{"formula": "Co5Ni2Cu", "sg": "P3m1", "xc": "DFT (LDA)", "volume of the unit cell [Å³]": 80.95, "number of atoms in the cell": 8, "volume per atom [Å³]": 10.12}
{"formula": "CaZn3W4O16", "sg": "P2", "xc": "PET-OMAD-S+D3(BJ) (machine-learned potential)", "volume of the unit cell [Å³]": 269.0, "number of formula units Z": 1, "volume per atom [Å³]": 11.21}
{"formula": "R8 Si", "xc": "PET-OMAD-S (machine-learned potential)", "volume of the unit cell (hexagonal axes, 24 atoms) [Å³]": 423.0}
{"formula": "C40 NbSi2", "sg": "P6_222", "xc": "rev-vdW-DF2", "volume of the unit cell [Å³]": 132.2, "number of atoms in the cell": 9, "volume per atom [Å³]": 14.69}
{"formula": "Rb2CsKAg4Te4", "sg": "C2/m", "xc": "DFT (LDA)", "volume of the unit cell [Å³]": 765.7, "number of formula units Z": 2}
{"formula": "KAt", "sg": "Pm-3m", "xc": "r2SCAN+rVV10", "volume of the unit cell [Å³]": 82.56, "number of atoms in the cell": 2}
{"formula": "Rb5PaSe5", "sg": "C2/m", "xc": "r2SCAN+rVV10", "volume of the unit cell [Å³]": 834.2, "number of formula units Z": 2}
{"formula": "ordered Hg0.75Zn0.25S0.5Se0.5", "sg": "Cm", "xc": "Stillinger-Weber (force field)", "volume of the unit cell [Å³]": 403.7, "number of atoms in the cell": 16}